DFT results

Crystal, Space group, Theory, Result
monoclinic Sc4Zr2Ge3C3, C2/c, r2SCAN, distance to the convex hull 66 meV per atom; atomization energy per atom 5.99 eV atom⁻¹; total DOS at the Fermi energy 0.36 per eV per atom; γ_band 10.1 mJ/(mol K²); ρ 5.10 g/cm³
rhombohedral Sc8N5, R-3m, r2SCAN, distance to the convex hull 28 meV per atom; atomization energy per atom 5.99 eV atom⁻¹; total DOS at the Fermi energy 0.48 per eV per atom; γ_band 14.7 mJ/(mol K²); ρ 3.77 g/cm³
monoclinic Hf2Ti4Sn3C3, C2/c, r2SCAN, distance to the convex hull 13 meV per atom; atomization energy per atom 6.14 eV atom⁻¹; total DOS at the Fermi energy 0.42 per eV per atom; γ_band 11.9 mJ/(mol K²); ρ 8.28 g/cm³; formation enthalpy with spin-orbit coupling -0.798 eV atom⁻¹
rhombohedral Ni2RhIrAl4, R-3m, r2SCAN, distance to the convex hull 47 meV per atom; atomization energy per atom 5.37 eV atom⁻¹; total DOS at the Fermi energy 0.61 per eV per atom; γ_band 11.52 mJ/(mol K²); ρ 8.51 g/cm³; formation enthalpy with spin-orbit coupling -0.837 eV atom⁻¹
monoclinic Sr2Mg2Cu, C2/c, r2SCAN, distance to the convex hull 102 meV per atom; atomization energy per atom 2.18 eV atom⁻¹; total DOS at the Fermi energy 0.69 per eV per atom; γ_band 8.15 mJ/(mol K²); ρ 3.13 g/cm³
CoCu14Al, Amm2, r2SCAN, distance to the convex hull 53 meV per atom; atomization energy per atom 3.94 eV atom⁻¹; total DOS at the Fermi energy 0.32 per eV per atom; γ_band 12.0 mJ/(mol K²); ρ 8.76 g/cm³
orthorhombic PuFe2GeC, Cmcm, r2SCAN, distance to the convex hull 49 meV per atom; atomization energy per atom 5.05 eV atom⁻¹; total DOS at the Fermi energy 0.94 per eV per atom; γ_band 11.05 mJ/(mol K²); ρ 10.17 g/cm³; formation enthalpy with spin-orbit coupling -0.254 eV atom⁻¹
Y5IrZn4, P4/mmm, r2SCAN, distance to the convex hull 27 meV per atom; atomization energy per atom 3.86 eV atom⁻¹; total DOS at the Fermi energy 0.73 per eV per atom; γ_band 17.3 mJ/(mol K²); ρ 6.77 g/cm³; formation enthalpy with spin-orbit coupling -0.490 eV atom⁻¹
tetragonal YMg4Au2, P42/mnm, r2SCAN, distance to the convex hull 44 meV per atom; atomization energy per atom 3.06 eV atom⁻¹; total DOS at the Fermi energy 0.60 per eV per atom; γ_band 9.94 mJ/(mol K²); ρ 6.41 g/cm³; formation enthalpy with spin-orbit coupling -0.540 eV atom⁻¹
rhombohedral SrIrCu2, R3m, r2SCAN, distance to the convex hull 89 meV per atom; atomization energy per atom 4.27 eV atom⁻¹; total DOS at the Fermi energy 0.43 per eV per atom; γ_band 4.08 mJ/(mol K²); ρ 8.24 g/cm³; formation enthalpy with spin-orbit coupling -0.091 eV atom⁻¹
hexagonal SrIr2In9, P6/mmm, r2SCAN, distance to the convex hull 8 meV per atom; atomization energy per atom 3.48 eV atom⁻¹; total DOS at the Fermi energy 0.18 per eV per atom; γ_band 5.2 mJ/(mol K²); ρ 8.51 g/cm³; formation enthalpy with spin-orbit coupling -0.340 eV atom⁻¹
tetragonal Zr5NbRu4, P4/mmm, r2SCAN, distance to the convex hull 26 meV per atom; atomization energy per atom 6.56 eV atom⁻¹; total DOS at the Fermi energy 0.45 per eV per atom; γ_band 10.7 mJ/(mol K²); ρ 8.83 g/cm³
tetragonal NbRh3Al2, P4/mmm, r2SCAN, distance to the convex hull 0.0 meV per atom; atomization energy per atom 5.95 eV atom⁻¹; total DOS at the Fermi energy 0.31 per eV per atom; γ_band 4.44 mJ/(mol K²); ρ 9.00 g/cm³
tetragonal Sc4MgCu, P4/mmm, r2SCAN, distance to the convex hull 37 meV per atom; atomization energy per atom 3.70 eV atom⁻¹; total DOS at the Fermi energy 0.73 per eV per atom; γ_band 10.26 mJ/(mol K²); ρ 3.39 g/cm³
monoclinic Y6Sb5Se, C2/m, r2SCAN+rVV10, distance to the convex hull 0.0 meV per atom; atomization energy per atom 5.09 eV atom⁻¹; total DOS at the Fermi energy 0.19 per eV per atom; γ_band 5.3 mJ/(mol K²); ρ 5.91 g/cm³; formation enthalpy with spin-orbit coupling -1.531 eV atom⁻¹
orthorhombic Ca2Pd2Pt, Immm, r2SCAN, distance to the convex hull 31 meV per atom; atomization energy per atom 4.40 eV atom⁻¹; total DOS at the Fermi energy 0.27 per eV per atom; γ_band 3.20 mJ/(mol K²); ρ 7.79 g/cm³; formation enthalpy with spin-orbit coupling -0.769 eV atom⁻¹